MoCrIr2 in Pmm2 by DFT (r2SCAN) → volume 14.2 Å³/atom